| compound | space group | system | theory | remark | result |
|---|---|---|---|---|---|
| BeMnO2 | I-42d | - | r²SCAN | not the ground state | cell volume per atom 9.6 Å³/atom |
| Ga$_{3}$AlSb$_{4}$ | No. 38 | under uniaxial strain of +2.4% in the [001] direction, other dimensions fixed | r²SCAN | - | lowest ω$_{opt}$(Γ) (< 0 if imaginary) 46.36 cm-1 |